Computed values

Within r²SCAN+rVV10, FrYbCuS3 (space group Cmcm) is found to have a formation energy of -1.36 eV per atom.

Hf3Rh2Cu (space group P4/mmm) was studied in r2SCAN, where its interband ε2 (3 eV) equals 6.8 and its interband ε2 (5 eV) equals 12.

Within r2SCAN, Ba3Sc2O7 (space group I4/mmm) (remark: has imaginary modes; may be too low, without LO-TO splitting) is found to have a highest phonon frequency of 661 cm-1.

La2AgGa10 (space group I4/mmm) was studied in r2SCAN, where its absorption of a small sphere in water (400 to 700 nm) equals 10 μm²/μm³ and its absorption of a small sphere in water (700 to 1350 nm) equals 3.5 μm²/μm³.

Mg2InVO6 (space group R3) was studied in r2SCAN, where its distance to the next valence band equals 0.00 eV.

Pr2Co2Al (space group C2/c) was studied in r2SCAN (remark: metallic, and in good metals electrons carry most of the heat), where its bulk over shear modulus equals 2.71, its longitudinal sound speed equals 3.79 km/s, its transverse sound speed equals 1.88 km/s, its mean sound speed equals 2.11 km/s, its Debye temperature equals 229 K and its minimum lattice thermal conductivity equals 0.56 W/(m K).

Within r2SCAN, RbNa2BeF6 (space group C2/c) is found to have a volume of 18.1 Å³ per atom.

Within PBEsol+SOC, Heusler ScNi2Sn is found to have a superconducting temperature at other mu star (0.10) of 1.4 K and a superconducting temperature at other mu star (0.16) of 0.41 K.

BaAg2TeSe4 (space group I222) was studied in r²SCAN+rVV10, where its reflectance (450 nm) equals 31 %, its reflectance (550 nm) equals 32 %, its reflectance (633 nm) equals 38 % and its reflectance (650 nm) equals 39 %.

Within r2SCAN, Ca2MgAu6 (space group P-3m1) is found to have a unscreened plasma energy of free electrons of 5.03 eV, a least unscreened plasma energy over polarisations of 3.71 eV, a plasmonic quality −ε1/ε2 at 633 nm of 1.1, a sunlight absorbed by an opaque piece of 27 %, a daylight through a 10 nm film of 37 % and a width of hyperbolic range of 0.00 eV.

Within HSE06+D3, NSF3 (space group Pnma) is found to have a theoretical least direct gap of 6.37 eV, a density of 2.19 g/cm³ and an energy above competing phases of 468 meV/atom.

Within r2SCAN, PdSe2 (space group Pnnm) is found to have an electrons per atom (filled shells, Pd 4d) of 9.0, a band centre from the Fermi level (filled shells, Pd 4d) of -3.34 eV, an electrons per atom (filled shells, Se 4p) of 4.2 and a band centre from the Fermi level (filled shells, Se 4p) of -4.38 eV.

Within r2SCAN, MgPt2 (space group Cmcm) is found to have a mean Bader charge (Mg) of 1.64 e and a mean Bader charge (Pt) of -0.82 e.

Within HSE06, RbReH2Cl8 (space group P-1) is found to have a theoretical band gap of 0.96 eV.

Li on Sr's site in SrCu2O4 (space group I41/a) was studied in HSE06, where its transition level above valence band (+1/-1) equals 0.88 eV and its transition level below conduction band (+1/-1) equals 1.43 eV.

Within r2SCAN, Sc3Ni2Ir (space group P4/mmm) is found to have an interband ε2 (3 eV) of 10 and an interband ε2 (5 eV) of 13.

A native Zr interstitial in La2Zr2O7 (space group Fd-3m) was studied in r²SCAN with HSE06 band edges (remark: further charges may be stable), where its transition level above valence band (+2/-2) equals 4.36 eV and its transition level below conduction band (+2/-2) equals 1.24 eV.

Na4LiOsO6 (space group C2/m) was studied in r2SCAN, where its mean spins with what they induce (Os) equals 1 μB.

Within r²SCAN+SOC, holes in PbMgF6 (space group R-3) (remark: The holes are so heavy that they may hop rather than move in bands, which the calculation assumes) is found to have a highest power factor over relaxation time (300 K) of 18 ×10¹⁰ W/(m K² s), a highest power factor over relaxation time (600 K) of 14 ×10¹⁰ W/(m K² s) and a highest power factor over relaxation time (900 K) of 13 ×10¹⁰ W/(m K² s).

ordered K2S0.5Se0.5 (space group R-3m) was studied in PBEsol, where its long-wavelength refractive index (mean over directions) equals 1.808 and its birefringence (extraordinary less ordinary index) equals -0.001.

Cr replacing Hf in t-HfO2 (substitution level 1/8) was studied in LMBJ, where its net spin moment of the cell equals 2 μB and its largest spin moment on one atom equals 1.604 μB.

Within HSE06, AgPtF5 (space group C2/c) is found to have a theoretical least direct gap of 1.77 eV, a theoretical band gap with spin-orbit coupling of 1.82 eV and a theoretical least direct gap with spin-orbit coupling of 1.84 eV.

The (001) surface of ordered Mg0.5Cd0.5Te (space group I-42d) (Mg (out of MgCd) termination above 2 Te, from the bulk band edges) was studied in HSE06, where its surface electron affinity equals 4.57 eV.

WMoRuNi (space group Pmm2) was studied in vdW-DF-cx, where its theoretical band gap equals 0.00 eV.